crystal; symmetry; functional; remark; ΔE_f [eV atom⁻¹]; lab value
Cd2GeS4; I-42m; HSE06+D3; -; -0.60; -
V2Mg6O9; P-31m; r²SCAN+U; -; -2.85; -
InBi2Te2Se2Cl; Cm; PET-MAD-S 1.6 (machine-learned potential); -; -0.52; -
Zn3IrSc3Ge2; P-62m; r²SCAN; -; -0.74; -
Ni2NdAs2; P4/nmm; r²SCAN; -; -0.89; -
Zn3AgRb4F12; Im-3m; r²SCAN; -; -2.61; -
Zr2Hf; Pnma; r²SCAN; -; 0.01; -
β-digallium triselenide; -; LDA; -; -0.55; Ga2Se3 (cubic, F-43m): formation enthalpy = -0.8474 eV/atom (298 K)
Y2Pd4ZnGa3; P-4m2; r²SCAN; -; -0.80; -
Na2CaPuF8; I-4m2; r²SCAN; -; -3.73; -
RhMo2Ta3; Cmmm; r²SCAN; -; -0.35; -
Ir2NiCr3Zr6; Cmmm; r²SCAN+rVV10; -; -0.30; -
PdMnCl6; P-31m; r²SCAN+U+rVV10; -; -0.90; -
Co3Dy2Si5; C2/c; r²SCAN; -; -0.73; -
Hf4CN3; Cmmm; PBEsol; -; -1.77; -
MgBi2; C2/m; MACE-MPA-0 (machine-learned potential); doubtful: it relaxed to a cell whose proportions differ from the given one's by over 8%; -0.06; -